First-principles data

AlPtCo2 (space group Pmmm)
functional: EAM (force field)
conventional cell volume: 52.66 Å³
number of atoms in the cell: 4

BeO (space group I4/m)
functional: MS-B86bl
unit cell volume: 131.0 Å³
number of atoms in the cell: 16
volume per atom: 8.190 Å³

Cd2Mg2S2TeSe (space group Pm)
functional: PET-OMat-S (machine-learned potential)
cell volume: 223.7 Å³
number of formula units Z: 1
volume per atom: 27.96 Å³

PbS5 (space group P21/m)
functional: optB86b-vdW
cell volume V (12 atoms): 297.7 Å³